InAlTe3 (space group Cc, #9) by HSE06 → theoretical band-gap energy 1.60 eV